Simulation summary

At the rev-vdW-DF2 level, GeZnSeTe (space group No. 187) shows a volume of the conventional unit cell of 243.1 Å³ and a number of formula units Z of 2.
At the HSE03 level, InGeSb (space group No. 166) shows a volume of the conventional unit cell (hexagonal axes) of 562.5 Å³ and a number of formula units Z of 6.
According to GGA-PBEsol, PdCo2InSb (space group No. 156) has a volume of the conventional unit cell of 79.43 Å³ and a number of formula units Z of 1.
At the MACE-MPA-0 (machine-learned potential) level, NbW3Si8 (space group C2/m) shows a volume of the conventional unit cell of 329.7 Å³, a number of atoms in the cell of 24 and a volume per atom of 13.74 Å³.
According to GGA-PBEsol, cadmium hafnate (CdHfO3) (space group No. 155) has a volume of the conventional unit cell (hexagonal axes) of 390.2 Å³ and a number of formula units Z of 6.
At the r²SCAN level, RbCoBiCl6 (space group P312) shows a volume of the conventional unit cell of 286.4 Å³, a number of formula units Z of 1 and a volume per atom of 31.82 Å³.
At the r²SCAN level, Ce5PrN6 (space group C2/m) shows a volume of the conventional unit cell (24 atoms) of 397.4 Å³.
According to r2SCAN+rVV10, CoCrTe4 (space group No. 10) has a volume of the conventional unit cell (6 atoms) of 145.6 Å³.
At the r²SCAN level, TaW2Mo2 (space group No. 139) shows a volume of the conventional unit cell (Z = 2) of 161.3 Å³ and a volume per atom of 16.13 Å³.
At the PET-OMAD-S (machine-learned potential) level, MgAg2 (space group Cmcm) shows a volume of the conventional unit cell (12 atoms) of 206.3 Å³.
According to EAM (force field), WAl2 (space group Fm-3m) has a volume of the conventional unit cell of 263.9 Å³, a number of formula units Z of 4 and a volume per atom of 21.99 Å³.
At the GGA-PBE level, Ta3Ti5Si8 (space group No. 25) shows a volume of the conventional unit cell of 242.2 Å³ and a number of formula units Z of 1.
According to PET-OMat-S (machine-learned potential), UMoB4 (space group No. 65) has a volume of the conventional unit cell of 249.6 Å³ and a number of atoms in the cell of 24.
At the PBE+D3(BJ) level, LaIBr (space group P-6m2) shows a volume of the conventional unit cell of 215.3 Å³ and a number of atoms in the cell of 6.
According to GGA-PBEsol, V2Fe4BeSi (space group No. 123) has a volume of the conventional unit cell (8 atoms) of 82.48 Å³.
According to HSE12s, RuCo6Ni (space group No. 123) (remark: doubtful: the cell isn't fully relaxed) has a volume of the conventional unit cell of 102.3 Å³ and a number of formula units Z of 1.